With r2SCAN shifted to the HSE06 gap, we obtain for VMg2Ac3O9 [P-3m1] a long-wavelength refractive index of 2.22, a high-frequency dielectric constant of 4.95, an index of refraction at 589 nm of 2.34, a zero-frequency electronic birefringence Δn(0) of 0.027, a Δn(589 nm) of 0.042 and a direct-transition absorption onset at α = 1 × 10⁴ cm⁻¹ of 2.74 eV.

With r2SCAN, we obtain for Ta4N5 [I4/m] a ħω_p of 5.3 eV, an RMS Fermi speed of 0.87 ×10⁶ m/s, a N(EF) for both spins of 0.16 per eV per atom, an electron–phonon coupling constant λ of 1.47, a λtr of 2.37 and a phonon energy ħω where cumulative λtr(ω) reaches λtr/2 of 8.3 meV.

With optB88-vdW, we obtain for Cr3Si [Fm-3m] (remark: doubtful) a formation energy from the elements of -0.09 eV per atom. Measurements on Cr3Si (Pm-3n) find a formation enthalpy of -0.325 eV/atom (298 K).

Calculations on B2 TiCo [Pm-3m] (+2.25% shear strain between [001] and [110]) with PBEsol yield a density of states N(E) averaged over approximately EF ± 0.2 eV of 1.060 states/eV per atom, an avg. Fermi velocity vF of 3.187 10⁵ m/s, a spin polarization ratio near the Fermi energy of 18.82 %, a largest atomic spin magnetic moment of 0.822 Bohr magnetons, a strain energy Es of 1.426 meV/atom and a shearing stress (τ) of 1.568 GPa.

Calculations on Sn3ZnRh4Sr2 [P-4m2] with r2SCAN yield a density of states N(E) averaged over approximately EF ± 0.4 eV of 0.449 states/eV per atom.

With SCAN, we obtain for ZrTiTe2 [P-6m2] (1 + 1 superlattice) a density of states N(E) averaged over approximately EF ± 0.4 eV of 0.338 states/eV per atom.

With r2SCAN+rVV10, we obtain for Ga2Co2Ge [P-3m1] a formation energy from the elements of -0.17 eV per atom.

Calculations on WTi2 [I4/mmm] (-3% biaxial strain in the (001) plane) with HSE06 (remark: without LO-TO splitting) yield an ω_max(Γ) of 277 cm-1.

Calculations on substitutional Sb on the S site (site 1 of 3) in MoTa4S3Se7 [Cm] (1 in 9) with vdW-DF-cx (remark: doubtful: it includes the strain energy of another functional's geometry) yield a ΔE_sub of 2.79 eV.

With r2SCAN, we obtain for Au3RhZr2 [P4mm] a Zr–Au nearest-neighbor distance of 2.80 angstrom, a Zr–Rh nearest-neighbor distance of 2.82 angstrom, a Rh–Au nearest-neighbor distance of 2.85 angstrom and a closest Au–Au contact distance of 2.89 angstrom.

With r2SCAN+rVV10, we obtain for TlNaBr4 [Cmcm] an a-axis hole effective mass of 0.69 m_0, a hole effective mass along b of 3.4 m_0 and a hole effective mass along the c axis of 20 m_0.

With LDA, we obtain for LaBaF5 [C2/c] (remark: doubtful: it includes the strain energy of another functional's geometry) a formation energy from the elements of -4.24 eV per atom.

With r2SCAN+U, we obtain for KCrS2O8 [P-3] a maximum phonon frequency of 1284 cm-1, a phonon band center of 497 cm-1, a first-moment Debye temperature of 953 K, a width of the largest phonon bandgap of 333 cm-1, a zero-point energy of 92.4 meV/atom and an isochoric specific heat capacity (298 K) of 0.685 J/(g K).

Calculations on Mo3WB4 [Amm2] with r2SCAN yield a Drude plasma energy ħΩ_p of 6.42 eV, a r.m.s. Fermi speed of 6.26 ×10⁵ m/s, a resistivity–mean free path product (ρλ) of 7.91 ×10⁻¹⁶ Ω m², a minimum plasma frequency of 5.93 eV, a maximum plasma frequency of 7.07 eV and an electrical resistivity times electron mean free path (ρ·λ) for transport along the best axis of 6.48 ×10⁻¹⁶ Ω m².

Calculations on AgAl(SeO4)2 [P-3] with r2SCAN yield a bulk modulus B0 of 41 GPa.

Calculations on MgSe2O6F2 [P-3] with r2SCAN+rVV10 yield an E_exf of 12.5 meV Å⁻², an E_exf of 26 meV/atom, a depth of the monolayer valence band maximum below the vacuum level of 9.07 eV and an electron affinity of the monolayer of 4.26 eV.

With r2SCAN, we obtain for Zn9ZrHf2 [R-3m] a closest Zn–Zn contact distance of 2.52 angstrom, a Hf–Zn nearest-neighbor distance of 2.93 angstrom and a Zr–Zn nearest-neighbor distance of 2.98 angstrom.

With r2SCAN, we obtain for Ga4PtRh5 [P4/mmm] a magnetic moment at the Pt site of 0.18 Bohr magnetons.

Calculations on ZnMnIn2F6 [Fm-3m] with rev-vdW-DF2 yield a calculated band-gap energy of 1.71 eV.

Calculations on LuCmTe3 [Cmcm] with r2SCAN+rVV10 yield a total magnetic moment of 0.00 μB per formula unit.

With r2SCAN+rVV10, we obtain for GeSe3S [Ama2] a volumetric mass density of 4.10 g/cc, an energy relative to the most stable decomposition products of 41 meV/atom and a cohesion energy of 3.22 eV per atom.

With r2SCAN, we obtain for the (0001) MoMnN2 surface [P63/mmc] a VBM depth below vacuum of 3.23 eV.

Calculations on V7S8 [P3121] with r2SCAN yield a Weiss temperature θW of -609 K.

Calculations on the (10-11) Ca5P3H surface [P63/mcm] (a half-occupied layer of Ca2H termination above P, from the bulk band edges) with HSE06 yield a conduction band minimum below the vacuum level of 1.89 eV.

With HSE06, we obtain for NaInC2O6 [R-3] a calculated band-gap energy of 5.46 eV.

With HSE06, we obtain for TlNaP2O6 [C2/c] a calculated band-gap energy of 5.37 eV.

With r2SCAN+rVV10, we obtain for the TaCo2Te2 bilayer (remark: this method failed a lab check: work of separation) a reversible work of separation per unit interface area of 0.377 J m-2.

Calculations on ScYS3 [Pnma] with r2SCAN yield a magnetic moment of 0.00 μ_B/atom.

With PBEsol, we obtain for Bi2SnPd [Cmmm] a density of states N(E) averaged over approximately EF ± 0.2 eV of 0.570 states/eV per atom, a Hill shear modulus of 10.50 GPa, a polycrystalline Young's modulus (Hill) of 29.77 GPa, an isotropic Poisson ratio (VRH) of 0.417, an aggregate compressional wave velocity VP of 2.723 km/s and a shear sound speed (polycrystalline) of 1.025 km/s.

With r2SCAN with HSE06 band edges, we obtain for Sc vacancy in CuScHfS4 [Imma] (in the growth that favours it most) (remark: further charges may be stable) a formation energy ΔEf with the Fermi level at the center of the bandgap of 2.30 eV.

With r2SCAN, we obtain for Co4ScBaP4 [P4/mmm] a bare intraband plasma frequency ħω_p of 3.63 eV, a smallest principal value of unscreened ħω_p of 2.29 eV, a first (lowest) plasmon energy of 22.18 eV, a solar absorptance at zero transmittance of 48 %, a T_lum (film thickness 10 nm) of 37 % and a hyperbolic window width of 0.00 eV.

Calculations on YbBi2O4Cl [P4/mmm] (at 600 K) with r2SCAN yield a κL,a of 4.8 W m⁻¹ K⁻¹, a b-direction phonon thermal conductivity kph of 4.8 W m⁻¹ K⁻¹ and a lattice thermal conductivity along the c axis of 0.73 W m⁻¹ K⁻¹.